First-principles data

crystal, space group, system, functional, remark, result
tetragonal MnNi2Ir, "I-4m2, #119", -, r²SCAN, -, reflectivity (450 nm) 65 %; reflectivity (550 nm) 66 %; reflectivity (633 nm) 63 %; reflectivity (650 nm) 62 %
tetragonal TaMoC, "P4/nmm, #129", -, r²SCAN, -, Tc (μ* = 0.10) 19 K; Tc (μ* = 0.16) 14 K
cubic Gd3AlC, "Pm-3m, #221", "(001) biaxial strain, ε = -3.6%", HSEsol, -, calculated band gap 0.00 eV
rhombohedral NbSeI, "R3m, #160", -, r²SCAN+rVV10, -, average on-site IFC (Nb) 230 N/m; average on-site IFC (Se) 164 N/m; average on-site IFC (I) 83 N/m
film of tetragonal TiAl3 (112) on B3 AlSb (110), -, -, r²SCAN+rVV10 with HSE06 band edges, this method failed a lab check: a barrier's change between two metals on one substrate, n-type Schottky barrier 0.828 eV; p-type Schottky barrier 0.726 eV
monoclinic Ti2PdGe2, "C2/m, #12", -, r²SCAN, -, elastic tensor component C11 198 GPa; elastic tensor component C12 137 GPa; elastic tensor component C13 97.5 GPa; elastic tensor component C22 187 GPa; elastic tensor component C23 131 GPa; elastic tensor component C33 219 GPa
cubic Lu2Ni2O7, "Fd-3m, #227", -, HISS, -, elastic stiffness c44 154.4 GPa; Poisson's ratio νH in the Hill approximation 0.250; longitudinal wave speed cL in a polycrystal 7.110 km/s; polycrystalline transverse sound velocity 4.107 km/s; elastic-constant Debye temperature TD 627.3 K
tetragonal TiRh8, "I4/mmm, #139", -, r²SCAN, -, elastic tensor component C11 475 GPa; elastic tensor component C12 115 GPa; elastic tensor component C13 205 GPa; elastic tensor component C33 388 GPa; elastic tensor component C44 182 GPa; elastic tensor component C66 107 GPa
Hf2Ta2Al3, P6/mmm, -, r²SCAN, -, NN Ta–Ta separation 2.51 Å; NN Al–Al separation 2.60 Å; NN Hf–Hf separation 3.00 Å
tetragonal HfCu, "P4/nmm, #129", -, r²SCAN+D4, -, mean atomic volume 16.6 Å³ per atom
HoTe2O5Cl, P-1, -, r²SCAN+rVV10, -, modulus of rigidity 21.8 GPa; tensile modulus 55.1 GPa; Poisson ratio 0.26; calculated density 6.11 g/cm³; bulk modulus under hydrostatic loading 32.7 GPa; universal anisotropic index 3.9
rhombohedral PbSb2Te4, "R-3m, #166", 121Sb Mössbauer spectroscopy, r²SCAN+rVV10, -, Sb Mössbauer shift δ (w.r.t. InSb) -6.34 mm/s
tetragonal Y2Rh2Pd, "P4/mbm, #127", -, r²SCAN, -, absorptive part of the interband relative permittivity at 0.5 eV 34; absorptive part of the interband relative permittivity at 0.75 eV 37; absorptive part of the interband relative permittivity at 1 eV 32; absorptive part of the interband relative permittivity at 1.25 eV 28; absorptive part of the interband relative permittivity at 1.5 eV 29; absorptive part of the interband relative permittivity at 2 eV 28
triclinic Mg2InWO6, "P1, #1", -, r²SCAN+U, -, average Bader volume per Mg atom 4.7 Å^3; average Bader volume per In atom 11.8 Å^3; average Bader volume per W atom 9.9 Å^3; average Bader volume per O atom 13.4 Å^3
tetragonal FeCoNi6, "P4/mmm, #123", -, r²SCAN, -, "relative change in magnetic moment per unit volumetric strain, (dM/M)/(dV/V) 0.38; bulk modulus under hydrostatic loading 214 GPa"
Si4CGe3, P-4m2, -, PET-OMat-S (machine-learned potential), -, mean atomic volume 18.5 Å³ per atom